Within r²SCAN, Sr3UN4 in P2/c is found to have an elastic constant (C44) of 54.6 GPa, an elastic constant (C55) of 60.8 GPa, an elastic constant (C66) of 48.2 GPa, an elastic constant (C15) of 19.9 GPa, an elastic constant (C25) of -17.8 GPa and an elastic constant (C35) of 7.9 GPa.